First-principles data

Q: What does r2SCAN give for Cr3 V1 in #225?
A: The hull distance is 37 meV per atom, the E_coh is 3.75 eV per atom, the DOS at EF is 0.61 per eV per atom, the unrenormalised electronic heat capacity coefficient is 5.72 mJ/(mol K²) and the crystal density is 6.70 g/cc.

Q: What does r2SCAN give for Ga1 Pt5 Sn1 in #123?
A: The hull distance is 50 meV per atom, the E_coh is 5.35 eV per atom, the DOS at EF is 0.45 per eV per atom, the unrenormalised electronic heat capacity coefficient is 7.42 mJ/(mol K²), the crystal density is 16.85 g/cc and the heat of formation with spin-orbit effects included is -0.379 eV per atom.